First-principles data

[r2SCAN+U] NaCeCu2Cl8 (P-1): electron occupation of the 5d subshell per cerium atom = 1.9, electron occupation of the 4f subshell per cerium atom = 0.9, occupied Ce 4f band centre relative to the VBM = -1.79 eV, electron occupation of the 3d subshell per copper atom = 9.5, occupied Cu 3d band centre relative to the VBM = -1.55 eV, electron occupation of the 3p subshell per chlorine atom = 5.4
[HSE06] Ta2Te2Se (C2/m): calculated band gap in the presence of spin-orbit coupling = 0.00 eV
[r2SCAN] hexagonal Ca3Rh(CN)3 (P6_3/m): avg. Bader vol. (Ca) = 13.6 Å3, avg. Bader vol. (Rh) = 28.3 Å3, avg. Bader vol. (C) = 11.4 Å3, avg. Bader vol. (N) = 19.0 Å3
[r2SCAN] Zr4CSb2P (P-3m1) (remark: metallic, and in good metals electrons carry most of the heat): electronic contribution to the thermal conductivity at room temperature (Wiedemann–Franz law) = 12 W/(m·K), B/G ratio = 2.36, speed of longitudinal sound waves = 5.46 km s⁻¹, shear wave velocity = 2.84 km s⁻¹, mean acoustic wave velocity = 3.18 km s⁻¹, θ_Debye = 351 K, amorphous limit of the lattice thermal conductivity = 0.85 W/(m·K)
[r2SCAN+rVV10] wurtzite gallium antimonide (P6_3mc), (21-30) surface, GaSb-terminated, with GaSb beneath: calculated Eg(surface) = 0.42 eV
[HSE06] IrP3O9 (P-1), Ir vacancy, site 1a at 0 0 0: (2−/3−) defect level above the top of the valence band = 1.77 eV, (2−/3−) defect level below the bottom of the conduction band = 2.47 eV
[r2SCAN] tetragonal Zr2Cu2SiGeP2 (P-4m2), 1 + 1 superlattice: formation energy = -0.77 eV atom⁻¹
[r2SCAN] monoclinic Na6Ge2S7 (C2/c): formation energy = -1.10 eV atom⁻¹
[r2SCAN shifted to the HSE06 gap] monoclinic K3NbO3S (P2_1/m): photon energy hν at the 1 per micron onset of direct absorption = 4.89 eV, calculated blueshift of the absorption onset from the bandgap = 0.27 eV, photon energy hν at the 10 per micron onset of direct absorption = 5.19 eV, optical absorption coefficient for vertical transitions at a wavelength of 589 nm = 0.00 per μm, ideal solar cell efficiency η (thickness L = 0.5 μm, direct absorption) = 0.0 %
[r2SCAN+rVV10] hexagonal Pt2SbTe2 (P6_3/mmc): (ρλ)_max (worst transport axis) = 24.8 ×10⁻¹⁶ Ω m²
[r2SCAN] monoclinic AgSiF5 (C2/c), (110) surface, terminated by 2 F, with Si beneath, from the bulk band edges: surface electron affinity = 4.02 eV
[r2SCAN+rVV10] non-crystalline Se0.71Ag0.22In0.07 (remark: a learned potential made the glass): specific mass = 5.71 g/cc